First-principles data

Ti9Cr4Fe (P63/mmc) by DFT (r2SCAN) => energy above the ground-state hull 85 meV per atom, atomisation energy per atom 4.29 eV atom⁻¹, DOS at the Fermi level 1.02 per eV per atom, Sommerfeld parameter γ from the bare DOS at E_F 33.9 mJ/(mol K²), mass per unit volume 5.22 g/cm³
HfPd9Te2 (P4/mmm) by DFT (r2SCAN) => energy above the ground-state hull 77 meV per atom, atomisation energy per atom 4.40 eV atom⁻¹, DOS at the Fermi level 0.57 per eV per atom, Sommerfeld parameter γ from the bare DOS at E_F 16.0 mJ/(mol K²), mass per unit volume 11.62 g/cm³, E_form (SOC) -0.408 eV atom⁻¹
RbHSO4 (P21/c) by DFT (r2SCAN) => phonon entropy S_ph(50 K) 28.0 J/(mol K), phonon entropy S_ph(100 K) 65.8 J/(mol K), phonon entropy S_ph(200 K) 117.6 J/(mol K), phonon entropy S_ph(298 K) 156.8 J/(mol K), phonon entropy S_ph(600 K) 243.6 J/(mol K), phonon entropy S_ph(1000 K) 319.9 J/(mol K)
VSe2 (vanadium diselenide) (R3m), lattice parameters set to TaSe2 values by PBEsol+DMFT => Sommerfeld coefficient γ 16.533 mJ/(mol K²)
Co4Si5 (P21/m) by DFT (r2SCAN) => energy above the ground-state hull 90 meV per atom, atomisation energy per atom 5.06 eV atom⁻¹, DOS at the Fermi level 0.19 per eV per atom, Sommerfeld parameter γ from the bare DOS at E_F 4.14 mJ/(mol K²), mass per unit volume 5.85 g/cm³
antiperovskite lithium oxybromide (Li3OBr) by DFT (r2SCAN) => C_v(50 K) 16.5 J/(mol K), C_v(100 K) 45.0 J/(mol K), C_v(200 K) 85.5 J/(mol K), C_v(298 K) 103.5 J/(mol K), C_v(600 K) 118.5 J/(mol K), C_v(1000 K) 122.5 J/(mol K)
Ag2Pd2O7 (Fd-3m) by r2SCAN, harmonic, at constant volume => harmonic heat capacity C_V at 298 K (r2SCAN) 212 J/(mol K)
AgVAsO6 (C2/c) by DFT (r2SCAN) => phonon entropy S_ph(50 K) 11.7 J/(mol K), phonon entropy S_ph(100 K) 39.6 J/(mol K), phonon entropy S_ph(200 K) 102.6 J/(mol K), phonon entropy S_ph(298 K) 160.2 J/(mol K), phonon entropy S_ph(600 K) 290.7 J/(mol K), phonon entropy S_ph(1000 K) 399.6 J/(mol K)
hcp palladium (Pd) (P63/mmc) by PBEsol+DMFT => Sommerfeld coefficient γ 7.917 mJ/(mol K²) [lab value: Pd (fcc, Fm-3m): Sommerfeld coefficient 9.36 mJ/(mol K²)]
NbN (niobium mononitride) (Pm-3m) by PBEsol+DMFT => Sommerfeld coefficient γ 4.574 mJ/(mol K²) [lab value: NbN (phase not stated): Sommerfeld coefficient 2.6 mJ/(mol K²) (low-temperature specific heat)]
Pd2Si (palladium silicide) (I4/mmm) by DFT (r2SCAN) => lowest zone-centre optic mode frequency (negative when imaginary) 94.75 cm^-1, average linear thermal expansion coefficient at room temperature 12.53 ×10⁻⁶ K⁻¹, average Grüneisen parameter at room temperature 2.361, isobaric heat capacity at room temperature 72.36 J/(mol K), third-law entropy at 298.15 K 101.25 J/(mol K) [lab value: Pd2Si (P-62m): linear thermal expansion coefficient 15.5 10⁻⁶/K]
ZrNb3B4 (Pmm2) by DFT (r2SCAN) => energy above the ground-state hull 27 meV per atom, atomisation energy per atom 7.04 eV atom⁻¹, DOS at the Fermi level 0.24 per eV per atom, Sommerfeld parameter γ from the bare DOS at E_F 4.56 mJ/(mol K²), mass per unit volume 7.20 g/cm³
Sc2PSe (P4/mmm) by DFT-PBEsol => third-law entropy at 298.15 K 109.84 J/(mol K)
NaNiO2 (sodium nickelate) (Pmmn), (100) face, slab thickness = 8.4 Å by PBEsol+DMFT => Sommerfeld coefficient γ 21.736 mJ/(mol K²)
PbTcO3 (Fd-3m) by DFT (r2SCAN) => phonon entropy S_ph(50 K) 18.5 J/(mol K), phonon entropy S_ph(100 K) 43.0 J/(mol K), phonon entropy S_ph(200 K) 89.0 J/(mol K), phonon entropy S_ph(298 K) 126.0 J/(mol K), phonon entropy S_ph(600 K) 203.5 J/(mol K), phonon entropy S_ph(1000 K) 265.0 J/(mol K)
RbAg2Br6 (C2/m) by r2SCAN+rVV10 => energy above the ground-state hull 120 meV per atom, atomisation energy per atom 2.35 eV atom⁻¹, DOS at the Fermi level 0.30 per eV per atom, Sommerfeld parameter γ from the bare DOS at E_F 6.30 mJ/(mol K²), mass per unit volume 4.26 g/cm³
MoMn2Si (Fm-3m) by PET-OMAD-S (machine-learned potential) => lowest zone-centre optic mode frequency (negative when imaginary) 190.2 cm^-1, average linear thermal expansion coefficient at room temperature 7.771 ×10⁻⁶ K⁻¹, average Grüneisen parameter at room temperature 1.982, isobaric heat capacity at room temperature 89.20 J/(mol K), third-law entropy at 298.15 K 93.08 J/(mol K)
Mn2TiS4 (C2/m) by DFT (r2SCAN) => C_v(50 K) 35.0 J/(mol K), C_v(100 K) 92.4 J/(mol K), C_v(200 K) 144.2 J/(mol K), C_v(298 K) 159.6 J/(mol K), C_v(600 K) 170.8 J/(mol K), C_v(1000 K) 172.9 J/(mol K)
Cu3OF5 (P21) by DFT (r2SCAN) => energy above the ground-state hull 77 meV per atom, atomisation energy per atom 3.64 eV atom⁻¹, DOS at the Fermi level 0.13 per eV per atom, Sommerfeld parameter γ from the bare DOS at E_F 2.79 mJ/(mol K²), mass per unit volume 5.18 g/cm³
TiAg (Pmma) by PBEsol+DMFT => Sommerfeld coefficient γ 14.324 mJ/(mol K²)
TaPd2(001) slab (I4/mmm), slab thickness = 4.2 Å by PBEsol+DMFT => Sommerfeld coefficient γ 7.098 mJ/(mol K²)
NaSn(C2O4)F·H2O (P-1) by r2SCAN+rVV10 => phonon entropy S_ph(50 K) 25 J/(mol K), phonon entropy S_ph(100 K) 73 J/(mol K), phonon entropy S_ph(200 K) 161 J/(mol K), phonon entropy S_ph(298 K) 229 J/(mol K), phonon entropy S_ph(600 K) 379 J/(mol K), phonon entropy S_ph(1000 K) 508 J/(mol K)
TiAu2 (I4/mmm) by PBEsol+DMFT => Sommerfeld coefficient γ 6.861 mJ/(mol K²)
Zn16O15Se (Cm) by r2SCAN, harmonic, at constant volume => harmonic heat capacity C_V at 298 K (r2SCAN) 650 J/(mol K)